DFT results

Crystal; Space group; Theory; Formation energy [eV per atom]
CsCuRhF6; Imma; r2SCAN; -2.2
TaNb2WTe8; Imm2; rVV10; -0.2
ZnInAl; P2_1/m; r2SCAN; 0.1
CrSi4P4; P1; r2SCAN; -0.2
CdSnSSe; R-3m; PET-MAD-S 1.6 (machine-learned potential); -0.5
ordered Ba1.875Ca0.125CuO3; C2; r²SCAN+U; -2.2
WPd2; Immm; PBEsol; -0.1
CdSn4Se5; I4/mmm; optPBE-vdW; -0.5